DFT results

Compound  Symmetry  Theory  Result
triclinic BaBSe3  P1, triclinic  SevenNet-0 (machine-learned potential)  volume of the unit cell (10 atoms) 298.2 Å³
monoclinic W-Al compound WAl4  Cm, monoclinic  r²SCAN  cell volume 474.0 Å³; number of atoms in the cell 30
monoclinic ordered Rb0.5Li0.5AgSe  C2/m, monoclinic  HSE  unit cell volume 401.1 Å³; number of atoms in the cell 12; volume per atom 33.43 Å³
trigonal Cd3Mg3S4Se2  P3m1, trigonal  r²SCAN  unit cell volume 302.0 Å³; number of formula units Z 1
tetragonal Pt-Al-Cu compound Pt2AlCu9  P4/mmm, tetragonal  PW91  volume of the unit cell (Z = 1) 152.7 Å³
Mg4VO5  I4/m  r2SCAN+U  unit cell volume 189.8 Å³; number of formula units Z 2
Ag2OF  C2/m  r²SCAN  unit cell volume 223.5 Å³; number of atoms in the cell 16; volume per atom 13.97 Å³
TiPt2Al3  P-3m1  GGA-PBE  volume of the unit cell 94.70 Å³; number of atoms in the cell 6
trigonal ZrHf3C2S2  P3m1, trigonal  PET-OMat-S (machine-learned potential)  unit-cell volume 120.8 Å³; number of formula units Z 1; volume per atom 15.11 Å³
tetragonal HfSnO4 (hafnium tin oxide)  P-42_1m, tetragonal  GGA-PBEsol  unit-cell volume (Z = 2) 148.4 Å³
tetragonal CsRbPdH4 (cesium rubidium palladium hydride)  P-4n2, tetragonal  mBEEF  volume of the conventional unit cell (14 atoms) 336.0 Å³; volume per atom 24.00 Å³
rhombohedral ZnSnO3 (zinc tin oxide)  R32, rhombohedral  r²SCAN  unit-cell volume (hexagonal axes, 30 atoms) 341.1 Å³
epsilon-FeO2H  -  r2SCAN+U+rVV10  volume of the conventional unit cell (8 atoms) 65.84 Å³
cubic Rh-Li compound RhLi7  Fm-3m, cubic  SG4  unit cell volume 489.9 Å³; number of formula units Z 4
rhombohedral GeSi4C2  R3m, rhombohedral  HSE  unit cell volume (hexagonal axes) 601.5 Å³; number of atoms in the cell 42; volume per atom 14.32 Å³
monoclinic IrSr3C3P2N  Pm, monoclinic  r2SCAN+rVV10  cell volume V (Z = 2) 423.4 Å³; volume per atom 21.17 Å³
rhombohedral Sr2Au3Si (strontium gold silicide)  R-3m, rhombohedral  r2SCAN-L  unit cell volume (hexagonal axes, 18 atoms) 405.3 Å³
hexagonal ZnTi4SiC2  P-6m2, hexagonal  GGA-PBE  unit-cell volume 107.5 Å³; number of formula units Z 1
trigonal InGa2N2As  P3m1, trigonal  LDA  conventional cell volume 94.82 Å³; number of atoms in the cell 6; volume per atom 15.80 Å³
monoclinic HgIn2Te2 (mercury indium telluride)  P2_1/m, monoclinic  r2SCAN+rVV10  cell volume (10 atoms) 301.5 Å³
orthorhombic ZrSnS4 (zirconium tin sulfide)  Imma, orthorhombic  PET-OMAD-S (machine-learned potential)  conventional cell volume 550.3 Å³; number of formula units Z 4
hexagonal Bi2Ge3O9  P6_3/m, hexagonal  LDA  unit-cell volume 398.4 Å³; number of formula units Z 2
orthorhombic Cd2Ca6As2S5  Cmmm, orthorhombic  r²SCAN  conventional cell volume 1472 Å³; number of formula units Z 4
Ta7V  Pmmm  MACE-MPA-0 (machine-learned potential)  unit-cell volume (Z = 1) 141.6 Å³